At the r2SCAN+U level, triclinic calcium lanthanum iron oxide CaLa2FeO6 (P-1) shows an elastic constant (C45) of -9.6 GPa, an elastic constant (C46) of 2.9 GPa and an elastic constant (C56) of 6.9 GPa.

At the DFT (r2SCAN) level, HfZrPd4Al2 (P-6m2) shows an elastic constant (C11) of 243 GPa, an elastic constant (C12) of 133 GPa, an elastic constant (C13) of 112 GPa, an elastic constant (C33) of 260 GPa and an elastic constant (C44) of 45.7 GPa.

At the DFT (r2SCAN) level, monoclinic platinum silver phosphide Pt3AgP (C2/m) shows an elastic constant (C46) of 6.1 GPa.

According to r2SCAN+U, triclinic Co2As2O5 (P-1) has an elastic constant (C24) of -9.3 GPa, an elastic constant (C25) of 0.3 GPa, an elastic constant (C26) of -0.1 GPa, an elastic constant (C34) of -14.5 GPa, an elastic constant (C35) of -6.0 GPa and an elastic constant (C36) of -0.4 GPa.

According to DFT (r2SCAN), triclinic Rb2Li2GeO4 (P-1) has an elastic constant (C44) of 27.8 GPa, an elastic constant (C55) of 26.0 GPa, an elastic constant (C66) of 19.5 GPa, an elastic constant (C14) of -3.8 GPa, an elastic constant (C15) of 5.3 GPa and an elastic constant (C16) of -2.7 GPa.

At the r2SCAN+rVV10 level, monoclinic palladium selenite (C2/m) shows an elastic constant (C11) of 33.8 GPa, an elastic constant (C12) of 40.3 GPa, an elastic constant (C13) of 26.8 GPa, an elastic constant (C22) of 128 GPa, an elastic constant (C23) of 22.3 GPa and an elastic constant (C33) of 45.4 GPa.

According to r2SCAN+rVV10, La5As4Te (Immm) has an elastic constant (C11) of 123 GPa, an elastic constant (C12) of 21.5 GPa, an elastic constant (C13) of 65.3 GPa, an elastic constant (C22) of 165 GPa, an elastic constant (C23) of 21.5 GPa and an elastic constant (C33) of 122 GPa.

According to r2SCAN+rVV10, triclinic C9H14ClNO4 (P-1) has an elastic constant (C11) of 29.2 GPa, an elastic constant (C12) of 4.5 GPa, an elastic constant (C13) of 8.2 GPa, an elastic constant (C22) of 24.3 GPa, an elastic constant (C23) of 7.5 GPa and an elastic constant (C33) of 18.5 GPa.

At the r2SCAN+rVV10 level, monoclinic La4SbAsS2 (P2/m) shows an elastic constant (C44) of 59.8 GPa, an elastic constant (C55) of 59.3 GPa, an elastic constant (C66) of 44.2 GPa, an elastic constant (C15) of -25.4 GPa, an elastic constant (C25) of 22.5 GPa and an elastic constant (C35) of 0.3 GPa.

At the r2SCAN+rVV10 level, 3R-niobium disulfide (R3m) shows an elastic constant (C11) of 191 GPa, an elastic constant (C12) of 62.1 GPa, an elastic constant (C13) of 7.8 GPa, an elastic constant (C33) of 47.3 GPa, an elastic constant (C44) of 11.2 GPa and an elastic constant (C14) of 2.6 GPa.

At the DFT (r2SCAN) level, monoclinic Ti6CN5 (C2/m) shows an elastic constant (C46) of 16.5 GPa.

According to DFT (r2SCAN), monoclinic BaCa5Au6 intermetallic (P2/m) has an elastic constant (C46) of -0.1 GPa.

At the r2SCAN+rVV10 level, triclinic C24H26Co (P-1) shows an elastic constant (C45) of 1.5 GPa, an elastic constant (C46) of 0.3 GPa and an elastic constant (C56) of 0.9 GPa.

At the r2SCAN+rVV10 level, orthorhombic BaSrMgAsP (Cmc21) shows an elastic constant (C11) of 84.3 GPa, an elastic constant (C12) of 15.8 GPa, an elastic constant (C13) of 28.7 GPa, an elastic constant (C22) of 56.0 GPa, an elastic constant (C23) of 34.3 GPa and an elastic constant (C33) of 78.4 GPa.

According to DFT (r2SCAN), tetragonal Ti6CoCu intermetallic (I4/mmm) has an elastic constant (C11) of 196 GPa, an elastic constant (C12) of 92.3 GPa, an elastic constant (C13) of 107 GPa, an elastic constant (C33) of 153 GPa, an elastic constant (C44) of 84.5 GPa and an elastic constant (C66) of 73.6 GPa.

According to DFT (r2SCAN), monoclinic CuSi2P3 (Cc) has an elastic constant (C44) of 56.8 GPa, an elastic constant (C55) of 57.0 GPa, an elastic constant (C66) of 73.6 GPa, an elastic constant (C15) of 16.1 GPa, an elastic constant (C25) of -17.7 GPa and an elastic constant (C35) of -0.8 GPa.